Simulation summary

Task: estimate the r2SCAN result for the trigonal CaIr2P2(10-11) surface [P3_221] (outermost layer P, subsurface Ir).
Answer: electron work function 4.55 eV

Q: What does r2SCAN with HSE06 band edges give for a Hg-site vacancy in orthorhombic HgZn2S3 [Fdd2]?
A: The charge-state transition level (0/2+) referenced to the VBM is 0.46 eV, the charge-state transition level (0/2+) under the CBM is 1.65 eV, the charge-state transition level (-/0) referenced to the VBM is 0.73 eV, the charge-state transition level (-/0) under the CBM is 1.38 eV, the charge-state transition level (2-/-) referenced to the VBM is 0.82 eV and the charge-state transition level (2-/-) under the CBM is 1.29 eV.